Sr5Nb4O15 [P-3c1], migration of the Sr vacancy, ion charge: 2, path: the easiest that leads in all three directions by r2SCAN on a learned potential's paths -> migration barrier in all three directions 4.08 eV